Computed values

Formula, Space group, Case, Theory, Remark, γ_surf [J m-2]
(011̄2) rhombohedral Cu₁₇Sn₂ surface, R3̄m, -, r2SCAN, -, 1.32
(203̄) monoclinic TaOI₂Cl surface, C2/m, -, r2SCAN+rVV10, -, 0.15
(111) orthorhombic CaYMnC₂ surface, Pnma, -, r2SCAN, -, 1.21
(100) monoclinic Sc₂GeO₅ surface, C2/c, -, r2SCAN, -, 1.10
Co(VO)2(PO4)2, P21/c, "(001) surface, ending in O (out of O2P) over O, V, O, OP (out of O2P) and O", r2SCAN+U, -, 1.34
(201) monoclinic Ag₂PdPtS₄ surface, C2/m, -, r2SCAN, -, 0.50
(112̄1) hexagonal Hf₂TaW₃ surface, P6₃/mmc, -, r2SCAN, -, 3.09
(100) monoclinic In₈Sn₃ surface, C2/m, 5.1 Å thick, vdW-DF, doubtful: it includes the strain energy of another functional's geometry, 0.24
(010) monoclinic DyTaO₄ surface, P2/c, 2 O termination above Dy, r2SCAN, -, 0.86
(101) orthorhombic Pb₃MoO₆ surface, Pnma, -, r2SCAN, -, 0.31
(101) orthorhombic BiTaO₄ surface, -, -, r2SCAN, -, 0.84
(110) tetragonal Ti₄FeZn surface, P4/mmm, 6.2 Å thick, PBEsol, -, 2.19
(124) orthorhombic Ga₄P₃N surface, Amm2, -, r2SCAN+rVV10, -, 0.87
(010) orthorhombic FeIrO₄ surface, Cmmm, -, r2SCAN, -, 0.77
(130) orthorhombic FeIr₅ surface, Cmmm, -, r2SCAN, -, 2.89
(100) defect chalcopyrite MnGa₂S₄ surface, -, -, r2SCAN, -, 0.64
(100) tetragonal Ba₇GaBi₂O₂ surface, I4/mmm, 7.9 Å thick, AM05, doubtful: it includes the strain energy of another functional's geometry, 0.61
CaAlF5, P21/c, "(001) surface, ending in F over F and Al", r2SCAN, -, 0.53
(110) tetragonal SrRh₂SiGe surface, P4/nmm, 4.2 Å thick, PET-OMat-S (machine-learned potential), -, 0.97
(110) tetragonal LiAlTe₂ surface, I4̄2d, 6.7 Å thick, LAK, doubtful: it includes the strain energy of another functional's geometry, 0.43
CeIrSb, Pnma, "(010) surface, 4.5 Å film", PET-OMat-S (machine-learned potential), -, 0.57
(010) monoclinic YHOS surface, P2₁/m, 3.9 Å thick, r2SCAN+D3(BJ)-ATM, -, 0.73
La4Zn2In, R-3m, "(10-11) surface, 8.9 Å film", WC, doubtful: it includes the strain energy of another functional's geometry, 1.05
(001) arsenopyrite-type FeAsSe surface, -, 10.8 Å thick, MACE-MPA-0 (machine-learned potential), "doubtful: the cells may differ in a second way, such as a distortion that only some of them made, so their differences needn't come from the stated change", 1.00